First-principles data

formula, space group, method, D_calc [g/cc], ⟨d_NN⟩ [angstrom], lattice parameter along the a axis [angstrom], lattice constant b [angstrom], c-axis lattice parameter [angstrom], angle between the a and c axes of the conventional cell [degrees]
ordered Hf₀.₅Zr₀.₅N, Cm, PBE, 10.39, 2.258, 10.71, 3.228, 11.18, 100.0